Computed values

When TiAlN2 [No. 166] is calculated with r2SCAN, the K0 is 281 GPa.
We ran HSE06 on C on Ga's site next to interstitial F in wurtzite GaN [P63mc] (remark: C_Ga–F_i can rearrange into a lower defect) and found that its net magnetic moment of the defect with charge +1 is 1 Bohr magnetons and its net magnetic moment of the defect with charge 0 is 0 Bohr magnetons.
When Ga2O3 (β, C2/m) is measured, the defect level below the conduction band is 31 meV (single crystal, for Si, donor, donor density 1.4e17 cm-3, EFG bulk, temperature-dependent Hall effect) and the defect level below the conduction band is 28.5 meV (single crystal, for Si, donor, donor density 1.43e17 cm-3, CZ bulk, temperature-dependent Hall effect). When Ga-site Si (Si_{Ga}) in corundum-type gallium(III) oxide is calculated with r2SCAN with HSE06 band edges (remark: further charges may be stable), the (0/+1) defect level above the top of the valence band is 4.60 eV and the (0/+1) defect level below the bottom of the conduction band is 0.02 eV.
When NiCu2W [No. 47] is calculated with LDA (remark: doubtful), the average band velocity magnitude at EF is 3.632 10⁵ m/s.
When Sr2RuSbO6 [P21/c] is calculated with HSE06, the calculated minimum direct band gap is 2.01 eV.
Experimentally, RbPb2Cl5 (P21/c) has a band gap of 4.83 eV (monoclinic). When RbPb2Cl5 [P21/c] (on the r2SCAN+rVV10 structure) is calculated with G0W0 from PBE, the calculated minimum direct band gap is 5.48 eV.
We ran PET-MAD-S 1.6 (machine-learned potential) on Au2SrBaP2 [No. 119] and found that its atomic volume is 25 Å³ per atom.
We ran r2SCAN on Hf4InC2As [P-6m2] and found that its phonon contribution to the basal-plane electrical resistivity at room temperature is 15.62 micro-ohm cm, its phonon-induced electrical resistivity in the c direction at room temperature is 78.35 micro-ohm cm, its electron-phonon coupling constant λ is 0.338 and its electron mean free path (EMFP) at room temperature is 7.903 nm.
We ran r2SCAN on Li3CmAs2 [No. 164] and found that its onset of interband transitions is 0.98 eV, its fraction of incident sunlight absorbed by an opaque specimen is 63 %, its daylight transmittance of a 10 nm film is 35 %, its hyperbolic window width is 0.00 eV and its mean imaginary dielectric constant ε₂ due to interband transitions at wavelengths of 800 to 2500 nm is 2.2.
We ran r2SCAN on ZnY2S [No. 63] and found that its absolute value of the nuclear quadrupole coupling constant of sulfur is 4.00 MHz and its maximum sulfur nuclear quadrupole resonance (NQR) frequency is 2.04 MHz.
When HgSnSe [R3m] is calculated with HSE06, the calculated minimum direct band gap is 1.79 eV, the calculated E_gap with SO coupling is 1.54 eV and the calculated lowest direct bandgap including spin-orbit interaction is 1.74 eV.
When TiInS2 [No. 156] is calculated with r2SCAN+rVV10, the hyperbolic window width is 0.00 eV and the mean imaginary dielectric constant ε₂ due to interband transitions at wavelengths of 800 to 2500 nm is 21.
We ran HSE06 on ZrCdN2 [No. 141] (+1.5% uniaxial strain along [001]) and found that its atomic volume is 13 Å³ per atom.
When Sr2Si3O8 [No. 14] is calculated with HSE06, the calculated minimum direct band gap is 6.13 eV, the calculated E_gap with SO coupling is 6.13 eV, the calculated density is 3.34 g/cm^3 and the energy above the convex hull of competing phases is 41 meV per atom.
We ran PBEsol on Zr5HfN6 [No. 123] and found that its wavenumber of the lowest-lying optical phonon at the Brillouin zone centre (negative if imaginary) is 88.06 1/cm, its phonon contribution to the basal-plane electrical resistivity at room temperature is 11.30 micro-ohm cm, its phonon-induced electrical resistivity in the c direction at room temperature is 13.84 micro-ohm cm, its electron-phonon coupling constant λ is 0.678 and its electron mean free path (EMFP) at room temperature is 6.024 nm.
When Zn3La [No. 166] is calculated with r2SCAN, the g(EF) is 0.54 per eV per atom.
When Pd5CoSi2 [No. 2] is calculated with r2SCAN, the formation enthalpy is -0.5 eV/atom.
When AlNd2O3N [No. 107] is calculated with r2SCAN (remark: signs depend on the cell's orientation), the purely electronic Pockels coefficient r51 is -1.23 pm/V, the purely electronic Pockels coefficient r33 is 0.75 pm/V and the purely electronic Pockels coefficient r13 is -1.20 pm/V.
When V2CrRbO7 [No. 13] is calculated with HSE06, the electronic part of the relative permittivity (εel) is 4.11, the refractive index is 2.03, the birefringence is 0.273, the reflectivity below the band gap is 0.115 and the αe is 16.8 Å³ per formula unit.
We ran r2SCAN+rVV10 on Si3Ge(112) [diamond structure (110)] covered by Al(110) and found that its shortest distance across the interface is 2.50 Å and its interfacial dipole is -1.05 eV.
When Ag8Nb(BC4N4)7(CN)4 [R3] is calculated with HSE06, the calculated VBM–CBM gap is 2.8 eV.
We ran r2SCAN shifted to the HSE06 gap on AgCuSr2P2 [No. 187] and found that its calculated optical absorption onset relative to Eg is 0.51 eV, its α at 589 nm (direct transitions only) is 9.7 per μm and its maximum theoretical PV efficiency for a 0.5-micrometer-thick absorber (direct absorption only) is 13.0 %.
We ran r2SCAN on Ag2TiZr2 [No. 65] and found that its g(EF) is 0.56 per eV per atom.
When RbLi2AcBr6 [R-3] is calculated with r2SCAN+rVV10, the electron DOS mass mde is 0.45 mₑ, the effective density of states in the conduction band at room temperature is 7.5e+18 cm^-3, the gap to the next-higher conduction band is 0.60 eV, the hole effective mass mh* is 4.9 mₑ, the hole density-of-states effective mass is 8.9 mₑ and the effective density of states in the valence band at room temperature is 6.7e+20 cm^-3.
We ran r2SCAN on the (130) surface plane of ZnTi4N2 [No. 63] (remark: on (130), with the saddle 0.56 eV below the gas) and found that its NH3 dissociation barrier starting from the gas-phase molecule at the r2SCAN level is 0.00 eV.
We ran r2SCAN on NiTa [No. 63] and found that its rms Fermi velocity is 3.08 10⁵ m/s, its ħω_p,a is 4.02 eV, its plasma frequency along the b axis is 2.82 eV and its plasma frequency ωp along c is 3.89 eV.
We ran r2SCAN on Al5Rh [No. 51] and found that its interband imaginary permittivity ε″ at 3 eV is 15 and its interband imaginary permittivity ε″ at 5 eV is 6.1.
We ran r2SCAN on Al4V2Y [No. 139] and found that its formation enthalpy is -0.4 eV/atom.
We ran r2SCAN on AuHf4C2As [No. 187] and found that its interband imaginary permittivity ε″ at 0.5 eV is 50, its interband imaginary permittivity ε″ at 0.75 eV is 43, its interband imaginary permittivity ε″ at 1 eV is 37, its interband imaginary permittivity ε″ at 1.25 eV is 40, its interband imaginary permittivity ε″ at 1.5 eV is 16 and its interband imaginary permittivity ε″ at 2 eV is 9.0.
We ran EV93 on the (010) surface plane of In2B2As3Sb [No. 8] (7.4 Å film) and found that its surface electron affinity χ is 3.8 eV.
We ran r2SCAN on manganese hexafluorotitanate [No. 148] and found that its atomic volume is 14 Å³ per atom.
We ran r2SCAN on Y3AgAl3Si2 [P-62m] and found that its interband imaginary permittivity ε″ at 3 eV is 18 and its interband imaginary permittivity ε″ at 5 eV is 7.0.